First-principles data

crystal & symmetry & case & functional & remark & theoretical band-gap energy [eV] & experiment \\
\hline
CsIn2ClBr2 & I4/mmm & - & DD-PBE0 & - & 3.41 & - \\
Ba$_2$LuUO$_6$ & Fm$\bar{3}$m, no. 225 & - & hybrid DFT (HSE06) & - & 4.10 & - \\
Co2IrSb6 & P-31m & - & DFT (r2SCAN) & - & 0.00 & - \\
KLiNd$_2$Mo$_4$O$_{16}$ & C2/c, no. 15 & - & hybrid DFT (HSE06) & 4f levels left out & 4.78 & - \\
Sr$_2$Cu$_7$O$_9$ & P2/m, no. 10 & - & hybrid DFT (HSE06) & - & 3.13 & - \\
Hf$_3$Zr$_2$Mn(1 0 0) & Cmmm, no. 65 & 9.7-Å-thick slab & DFT (PBEsol) & - & 0.00 & - \\
Mn$_2$TaO$_5$ & Cmcm, no. 63 & - & r²SCAN+U & - & 0.00 & - \\
ordered Mg$_{0.5}$Zn$_{2.5}$Ni$_2$ & P4/mmm, no. 123 & - & DFT (r2SCAN) & - & 0.00 & - \\
Sr2Co2O5 & Ima2 & - & hybrid DFT (HSE06) & - & 0.00 & - \\
KLiGa2Br8 & R-3 & - & hybrid DFT (HSE06) & - & 4.76 & - \\
TiO$_2$ & I4/m, no. 87 & in the GeO$_2$ lattice & GW (G0W0@r²SCAN) & - & 4.38 & unstrained TiO2 (phase not stated): band gap 3.0 eV (bulk) \\
AuSiAs & C2, no. 5 & - & hybrid DFT (HSE06) & - & 0.80 & - \\
InAlO$_3$ & R3c, no. 161 & (0001)-plane biaxial strain: -1% & GW (G0W0@r²SCAN) & - & 4.66 & - \\
Sr$_2$Ca$_6$Mn$_8$O$_{23}$ & Pmm2, no. 25 & - & r²SCAN+U & - & 0.00 & - \\
CaAuAs & P6$_3$mc, no. 186 & - & hybrid DFT (HSE06) & - & 0.00 & - \\
VCrRh$_2$ & I4/mmm, no. 139 & - & DFT (r2SCAN) & - & 0.00 & - \\
Y$_5$Bi$_4$S(0 0 1) & I4/m, no. 87 & 9.2-Å-thick slab & hybrid DFT (HSE06) & - & 0.00 & - \\
Ti$_3$Pt$_4$ & I4/mmm, no. 139 & - & HISS & - & 0.00 & - \\
BeCd$_3$Te$_4$ & I$\bar{4}$2m, no. 121 & +3.38% [100]/[001] shear strain & LC-ωPBE & - & 6.29 & - \\
defect pyrochlore CsFe$_2$F$_6$ & Pnma, no. 62 & - & hybrid DFT (HSE06) & - & 1.43 & - \\
chalcopyrite MgSnAs$_2$ & - & - & hybrid DFT (HSE06) & - & 1.25 & - \\
La$_3$MgIn & C2/m, no. 12 & - & DFT (r2SCAN) & - & 0.00 & - \\
MoNOF7 & R3m & - & r²SCAN+rVV10 & - & 2.53 & - \\
SnSi$_{11}$ & Pmm2, no. 25 & - & r²SCANh & - & 0.81 & - \\